Calculated properties

compound  symmetry  case  theory  remark  result
Ba3Mg2Cu2Sb4  P-3m1  -  vdW-DF3-opt2  doubtful: the gap is so narrow that the bands may be inverted  hole mass (harmonic mean over directions) 0.116 m_e
Ag$_{5}$Mg  F$\bar{4}$3m, no. 216  -  GGA-PBEsol  -  volume 18 Å³ per atom
Ba$_{2}$BiCa$_{2}$SSb  I4mm, no. 107  (100) surface, 10.4 Å thin film  SevenNet-0 (machine-learned potential)  -  surface energy 0.3 J/m²
I4mm BaSrTi$_{2}$O$_{6}$(110) [perovskite (100)] with a Pm$\bar{3}$m SmRh(100) overlayer  -  -  r2SCAN+rVV10  this method failed a lab check: work of separation  work of separation 2.23 J/m²
RhY$_{4}$Zn$_{3}$  P4/mmm, no. 123  -  r²SCAN  -  shear modulus 36.5 GPa; Young's modulus 94.1 GPa; Poisson ratio 0.29; density 6.20 g/cm³; hydrostatic bulk modulus 74.6 GPa; universal anisotropy index 0.22
Mn$_{3}$Sn  Pm$\bar{3}$m, no. 221  -  r²SCAN  not the ground state  elastic Debye temperature 315.5 K
MoPtSi  Pnma, no. 62  -  r²SCAN  -  mean Bader basin volume (Mo) 14.4 Å³; mean Bader basin volume (Pt) 19.0 Å³; mean Bader basin volume (Si) 9.9 Å³
ordered Ga$_{0.875}$Al$_{0.125}$Sb  F$\bar{4}$3m, no. 216  substitutional vanadium on the Ga site, 24g (0.0, 0.25, 0.25)  HSE  -  emission width at 300 K (hole capture at charge -1) 0.19 eV
C$_{2}$EuMnO$_{6}$  R$\bar{3}$, no. 148  -  r2SCAN+U  -  electrons per atom (filled shells, Eu 5d) 0.7; band centre from the valence band top (filled shells, Eu 5d) -7.53 eV; electrons per atom (filled shells, Eu 4f) 7.0; band centre from the valence band top (filled shells, Eu 4f) -0.07 eV; electrons per atom (filled shells, Mn 3d) 5.1; band centre from the valence band top (filled shells, Mn 3d) -5.23 eV
AlScTe$_{3}$  Ama2, no. 40  -  r2SCAN+rVV10  -  hole mass (along a) 0.16 m_e; hole mass (along c) 0.77 m_e; hole mass (along b) 2.6 m_e
NpRb$_{3}$Se$_{6}$V$_{2}$  C2/m, no. 12  -  r2SCAN+rVV10  -  theoretical whole band gap of the insulating spin 2.46 eV
La$_{6}$Te$_{8}$Y  Fm$\bar{3}$m, no. 225  -  r2SCAN+rVV10  -  states at Fermi level with spin-orbit coupling 0.53 per eV per atom
SrAg4Ge2  Cmmm  -  r²SCAN  -  permittivity at 633 nm (ε1) -5.7; permittivity at 633 nm (ε2) 10
VWF6  R-3  -  r2SCAN+U  -  elastic constant (C15) 2.7 GPa
Mg14NiMnO16  Pmmm  -  r2SCAN+U  -  electron density of states mass 14 m_e; effective density of conduction states at 300 K 1.4e+21 per cm³; distance to the next conduction band of its spin 0.01 eV; hole mass 2.6 m_e; hole density of states mass 3.8 m_e; effective density of valence states at 300 K 1.9e+20 per cm³
O$_{8}$Si$_{3}$Th  C2/m, no. 12  -  r2SCAN with the gap of HSE06, with independent particles  -  highest principal long-wave refractive index 1.78; energy of the single oscillator that stands for its dispersion 13.1 eV